DFT results

InS in I4/mmm, In 3d core level, reference: indium, in space group 139 by DFT-r2SCAN -> core-level-to-VBM binding energy difference 444.31 eV, core-electron binding energy shift (ΔCEBE) 0.41 eV, initial-state contribution to the core-level shift -0.24 eV, final-state contribution to the core-level shift 0.64 eV
Zr2Ir3In2 in R-3m by DFT-r2SCAN -> real relative permittivity (n² − k²) at 633 nm 8.7, imaginary part of the dielectric constant at a wavelength of 633 nm 18
Ag2Zn in I4/mmm, ε_biax = +2.4% in the (100) plane by M11-L -> N(E) within ~0.2 eV of EF 0.290 states/eV per atom, mean Fermi velocity ⟨vF⟩ 11.38 10⁵ m/s
Na4NpO5 in I4/m by DFT-HSE06 -> theoretical band gap 4.15 eV
MgCoIn4 in Pmma by DFT-r2SCAN -> largest on-site spin moment (sphere-integrated) 0.34 Bohr magnetons
Sr4NiGa3 in Pmm2 by DFT-r2SCAN -> imaginary dielectric function ε2 (interband only) at 3 eV 6.0, imaginary dielectric function ε2 (interband only) at 5 eV 4.0
Rb2MgH4 in Pnma, positive charge carriers (holes) by r²SCAN with spin–orbit coupling -> thermoelectric power (TEP) at 600 K with doping of 1e+18 per cubic centimetre 734 μV/K, thermoelectric power (TEP) at 600 K with doping of 1e+19 per cubic centimetre 536 μV/K, thermoelectric power (TEP) at 600 K with doping of 1e+20 per cubic centimetre 338 μV/K, thermoelectric power (TEP) at 600 K with doping of 1e+21 per cubic centimetre 145 μV/K
YSi2(001) (I41/amd)/BeO(10-10) (P63mc) by r²SCAN+rVV10 (remark: this method failed a lab check: work of separation) -> work of separation 0.44 J/m2
Mg30NiFeO32 in P4/mmm by r²SCAN+U -> Mg-projected ⟨ωph⟩ 351 1/cm, Ni-projected ⟨ωph⟩ 230 1/cm, Fe-projected ⟨ωph⟩ 229 1/cm, O-projected ⟨ωph⟩ 447 1/cm
LiCl(100) (Fm-3m)/SrO2(001) (I4/mmm), lattice match 2 by r²SCAN+rVV10 -> work of separation 0.298 J/m2, d_min (film–substrate) 2.00 angstrom, interface dipole barrier 0.436 eV
MoMnAs in F-43m by DFT-HSE06 -> theoretical band gap 0.00 eV
BaMg5Pt2 in Immm by DFT-r2SCAN -> N(E) within ~0.2 eV of EF 0.522 states/eV per atom
NbNi4In in Cmcm by DFT-r2SCAN -> real relative permittivity (n² − k²) at 633 nm 2.7, imaginary part of the dielectric constant at a wavelength of 633 nm 34
a-Ga11Ge31Se58 by r²SCAN+rVV10 (remark: a learned potential made the glass; this method failed its lab check; its conductivities tend to be low) -> Allen–Feldman (AF) thermal conductivity at T = 300 K 0.194 W m⁻¹ K⁻¹, thermal diffusivity D at T = 300 K 0.135 mm²/s
Li2CdSiS4 in I-4 by r²SCAN shifted to the HSE06 gap -> photon energy hν at the 1 per micron onset of direct absorption 4.52 eV, theoretical offset of the absorption onset above the band gap 0.17 eV, photon energy hν at the 10 per micron onset of direct absorption 4.97 eV, direct absorption coefficient at 589 nm 0.00 per μm, photovoltaic efficiency limit of a 0.5 μm film from direct optical transitions 0.0 %
2D heterostructure W0.25Mo0.75Se2/MoSTe by r²SCAN+rVV10 -> adhesion energy 18.04 meV/Å², interlayer distance 3.741 angstrom, interfacial dipole step ΔV 0.128 eV
Co6Ni7Cu in P3m1 by PET-OMat-S (machine-learned potential) -> shear modulus (VRH average) 86.59 GPa, isotropic Young's modulus in the Voigt–Reuss–Hill (VRH) scheme 224.1 GPa, C11 315.8 GPa, C12 131.7 GPa, C13 98.29 GPa, C33 345.2 GPa
Be5O4F2 in Amm2, temperature: 300 by DFT-r2SCAN -> max. principal κL (300 K, BTE, r2SCAN) 60.51 W m⁻¹ K⁻¹, κL (avg., isotopically pure, 300 K, r2SCAN-BTE) 40.05 W m⁻¹ K⁻¹, 4-phonon to total scattering rate ratio for heat-carrying modes (phonon BTE, r2SCAN, 300 K) 5.8 %, phonon mean free path at which the normalized cumulative κL reaches 0.5 (BTE with r2SCAN, T = 300 K) 61.8 nm, lattice thermal conductivity along the a axis at 300 K from the Boltzmann transport equation with r2SCAN 26.17 W m⁻¹ K⁻¹, κph(300 K) parallel to b from the Peierls–Boltzmann equation at the r²SCAN level 60.51 W m⁻¹ K⁻¹
SrGaSi in P63/mmc by DFT-r2SCAN -> plasma frequency 3.96 eV, square root of the mean-square Fermi velocity 6.52 ×10⁵ m/s, resistivity–mean free path product (ρλ) 20.9 ×10⁻¹⁶ Ω m², smallest intraband plasma frequency 3.00 eV, maximum plasma frequency 4.36 eV, best-axis ρλ 17.2 ×10⁻¹⁶ Ω m²
BaPuN2 in P63/mmc by DFT-r2SCAN -> imaginary dielectric function ε2 (interband only) at 3 eV 5.0, imaginary dielectric function ε2 (interband only) at 5 eV 6.9
Fm-3m Al(111) on Fm-3m ScB12(110) by r²SCAN+rVV10 -> work of separation 2.52 J/m2, d_min (film–substrate) 2.13 angstrom, work function of Al minus that of ScB12 -1.24 eV
SrZn2As2 in P-3m1, substitutional O on the As site (O_{As}) by r²SCAN with HSE06 band edges -> (+/−) thermodynamic transition level above the valence band edge 0.49 eV, (+/−) thermodynamic transition level below the conduction band edge 0.65 eV, (−/2−) thermodynamic transition level above the valence band edge 0.98 eV, (−/2−) thermodynamic transition level below the conduction band edge 0.17 eV
Mn2B in I4/mcm, -1.5% uniaxial strain along [100] by DFT (LDA) -> N(E) within ~0.2 eV of EF 0.831 states/eV per atom
V2IrC in R-3m by DFT-r2SCAN -> real relative permittivity (n² − k²) at 633 nm -4.6, imaginary part of the dielectric constant at a wavelength of 633 nm 33